r2SCAN+rVV10 shifted to the HSE06 gap gives C18H36N8O8S2 (P-1) a refractive index at long wavelengths of 1.69, an electronic permittivity of 2.86, a refractive index at 589 nm of 1.72, a birefringence at long wavelengths of 0.280, a birefringence at 589 nm of 0.309 and a Abbe number of 33.